Simulation summary

crystal & space group & case & method & result \\
\hline
CsK2ScF6 & P21/c & - & DFT-r2SCAN & electron effective mass m$_e$* at 3° from a 0.53 m₀; conduction-band effective mass at 3° from the normal to the (001) plane 0.63 m₀; electron effective mass along the b axis 0.72 m₀ \\
Mn2F7 & C2/m & - & r2SCAN+U shifted to the HSE06 gap & calculated absorption onset relative to the band gap 0.05 eV; photon energy at which the direct absorption coefficient reaches 10 μm⁻¹ 3.18 eV; direct optical absorption coefficient α at λ = 589 nm 0.00 per μm; theoretical maximum power conversion efficiency of a 0.5 μm thick solar cell from direct absorption 16.9 % \\
MoGeP & P4/nmm & - & PET-MAD-S 1.6 (machine-learned potential) & elastic constant C$_{44}$ 62.02 GPa; Poisson's ratio (Voigt–Reuss–Hill average) 0.277 \\
2H-molybdenum disulfide & - & hafnium atom occupying a molybdenum lattice site & DD-RSH-CAM & ε(0/−1) − E$_v$ 0.28 eV; E$_c$ − ε(0/−1) 1.20 eV; ε(−1/−2) − E$_v$ 0.80 eV; E$_c$ − ε(−1/−2) 0.67 eV \\